Calculated properties

1. Na4SbTaAs4 (space group I222): PET-MAD-S 1.6 (machine-learned potential) unit cell volume (20 atoms) 561.5 Å³
2. ZrB3 (space group P-62m): r2SCAN unit cell volume 185.4 Å³, number of atoms in the cell 20